Computed values

r²SCAN run on FeNi₂B (iron nickel boride) (space group Pnma) finished: cell volume (16 atoms) = 152.5 Å³, volume per atom = 9.530 Å³
HSE06 run on Tl3AsO4 (space group P63) finished: unit cell volume = 381.0 Å³, number of formula units Z = 2, volume per atom = 23.81 Å³
r2SCAN+rVV10 run on intermetallic Rh₃AgCu₂Al₂ (space group Pmmm) finished: unit-cell volume (8 atoms) = 105.9 Å³
PET-OMat-S (machine-learned potential) run on Ti₂Se₃ (titanium selenide) (space group P2₁/m) finished: unit cell volume = 205.8 Å³, number of atoms in the cell = 10
r²SCAN run on intermetallic FeNi₃Al₄ (space group P4/mmm) finished: cell volume = 95.76 Å³, number of formula units Z = 1
rVV10 run on C₆F₆ (space group P2₁/c) finished: cell volume (Z = 2) = 284.0 Å³
PET-OMat-S+D3(BJ) (machine-learned potential) run on ordered InSe₀.₅S₀.₅ (space group Cm) (remark: doubtful: it relaxed to a cell whose proportions differ from the given one's by over 8%) finished: cell volume V = 193.0 Å³, number of atoms in the cell = 8, volume per atom = 24.13 Å³
r²SCAN run on CaZr₂N₃ (calcium zirconium nitride) (space group Pnma) finished: cell volume (Z = 4) = 303.6 Å³, volume per atom = 12.65 Å³
PBEsol run on Ra₂ZrSnO₆ (radium zirconium tin oxide) (space group Fm3̄m) finished: volume of the conventional unit cell = 589.8 Å³, number of atoms in the cell = 40
GFN1-xTB (tight binding) run on In₆GaAlN₈ (indium gallium aluminum nitride) (space group Pm) finished: cell volume V (16 atoms) = 257.8 Å³, volume per atom = 16.11 Å³
PBE+rVV10L run on HfMoSe4 (space group P4/mmm) finished: unit cell volume = 130.9 Å³, number of atoms in the cell = 6
r2SCAN+U run on CaPm₃Mn₄O₁₂ (calcium promethium manganese oxide) (space group Pm) finished: volume of the conventional unit cell (Z = 1) = 227.8 Å³
HSE06 run on Ac2MgGeO6 (space group C2/m) finished: unit cell volume = 243.6 Å³, number of formula units Z = 2, volume per atom = 12.18 Å³
r²SCAN run on Ag₃TaO₄ (silver tantalum oxide) (space group C2/c) finished: volume of the conventional unit cell (32 atoms) = 476.5 Å³
r²SCAN run on intermetallic VRhGa (space group P6₃/mmc) finished: unit cell volume = 82.80 Å³, number of atoms in the cell = 6
r²SCAN run on Sr2AgScO4 (space group P21/c) finished: unit cell volume = 267.7 Å³, number of atoms in the cell = 16, volume per atom = 16.73 Å³
r2SCAN0 run on NiAl₁₆Hf₇O₄₀ (nickel aluminum hafnium oxide) (space group P1) finished: unit-cell volume = 702.1 Å³, number of formula units Z = 1
PET-OMat-S+D3(BJ) (machine-learned potential) run on wurtzite magnesium oxide (space group P6₃mc) finished: conventional cell volume (Z = 2) = 47.46 Å³, volume per atom = 11.87 Å³
HISS run on InNiVBr₆ (indium nickel vanadium bromide) (space group P312) (remark: not the ground state) finished: volume of the conventional unit cell (9 atoms) = 242.7 Å³
r2SCAN+rVV10 run on AuCrS₂ (gold chromium sulfide) (space group R3̄m) finished: conventional cell volume (hexagonal axes, 12 atoms) = 227.4 Å³
SCAN+rVV10 run on TiSnS2Se2 (space group P-3m1) finished: cell volume V = 136.7 Å³, number of atoms in the cell = 6
r2SCAN+U run on Tl2HgPu3O12 (space group P-1) finished: cell volume V = 321.7 Å³, number of atoms in the cell = 18, volume per atom = 17.87 Å³
r2SCAN+D4 run on NbTe₄I (space group P1̄) finished: cell volume V (12 atoms) = 399.8 Å³
HSE06 run on lanthanum hafnate pyrochlore finished: volume of the conventional unit cell = 1247 Å³, number of formula units Z = 8